DFT results

formula & space group & functional & remark & magnetic moment [μB/formula unit] \\
\hline
Hf2FeSi & Pmmn & TM & another spin order may be lower & 0.67 \\
TiNbO4 & I-4m2 & DFT-LDA & - & 0.00 \\